Computed values

Pca21 ZrO2(210) on Fm-3m Al(111) | r2SCAN+rVV10 (remark: this method missed its lab check) | out-of-plane high-frequency dielectric constant of the film: 5.00